Computed values

* SrCaTi2O6 (space group R3): r²SCAN, harmonic, at constant volume harmonic phonon specific heat C_ph at 298 K using the r2SCAN functional 196 J/(mol K)
* CsPt2Sn (space group P6_3/mmc, #194): r²SCAN, harmonic, at constant volume harmonic phonon specific heat C_ph at 298 K using the r2SCAN functional 97.6 J/(mol K)